Simulation summary

## Ag$_{2}$BaSiSeS$_{3}$ (Cm, no. 8)
r²SCAN results
electron effective mass: 0.25 m_e

## MgCl2 on WSi2N4
r²SCAN+rVV10 results
binding energy: 13.6 meV/Å²
spacing: 3.38 Å
interface dipole: -0.00941 eV

## C17H18O2 (P21)
r²SCAN + SOC results
valence spin splitting: 0.00 meV
conduction spin splitting: 0.00 meV

## MoTa$_{3}$N$_{2}$ (P3m1, no. 156)
HSE06 results
volume: 13.0 Å³/atom